Calculated properties

Compound & Space group & Functional & Isochoric heat capacity (50 K) [J/(mol K)] & Isochoric heat capacity (100 K) [J/(mol K)] & Isochoric heat capacity (200 K) [J/(mol K)] & Isochoric heat capacity (298 K) [J/(mol K)] & Isochoric heat capacity (600 K) [J/(mol K)] & Isochoric heat capacity (1000 K) [J/(mol K)] & measured \\
\hline
tetragonal ordered ZnSe$_{0.2}$S$_{0.8}$ & No. 119 & r2SCAN & 12.6 & 27.0 & 41.0 & 45.4 & 48.8 & 49.4 & - \\
tetragonal Cu$_{6}$Fe$_{2}$SnS$_{8}$ & No. 115 & r2SCAN & 114 & 231 & 348 & 386 & 413 & 420 & - \\
orthorhombic MnTiO$_{3}$ & No. 63 & r2SCAN+U & 15.5 & 41.0 & 76.5 & 95.0 & 115.0 & 121.0 & MnTiO3 (R-3): heat capacity = 99.8 J/(mol K) (298 K) \\
tetragonal Nb$_{3}$Si & No. 82 & r2SCAN & 20.4 & 53.2 & 81.2 & 90.4 & 97.2 & 98.8 & - \\
triclinic SrMn$_{2}$(P$_{2}$O$_{7}$)$_{2}$ & No. 2 & r2SCAN+U & 50 & 136 & 260 & 338 & 449 & 494 & - \\
A-site-ordered perovskite SrCu$_{3}$Ru$_{4}$O$_{12}$ & - & r2SCAN & 38 & 142 & 302 & 386 & 466 & 486 & - \\
Zn2(BO3)(OH) & P21 & r2SCAN & 25.6 & 57.6 & 99.2 & 125.6 & 164.0 & 181.6 & - \\
hexagonal KGe$_{3}$TaO$_{9}$ & No. 188 & r2SCAN & 59 & 125 & 207 & 256 & 316 & 336 & - \\
tetragonal CsBa$_{2}$Cr$_{2}$F$_{11}$ & No. 139 & r2SCAN+U & 99 & 192 & 296 & 342 & 382 & 394 & - \\
monoclinic CaMo$_{3}$(BO$_{3}$)$_{4}$ & No. 5 & r2SCAN+U & 38 & 122 & 242 & 316 & 422 & 466 & - \\
half-Heusler LiZnAs & F-43m & r2SCAN & 17.1 & 40.2 & 60.9 & 67.8 & 72.9 & 74.1 & - \\
trigonal K$_{2}$Pb$_{2}$Ge$_{2}$O$_{7}$ & No. 147 & r2SCAN & 87 & 155 & 225 & 261 & 303 & 316 & - \\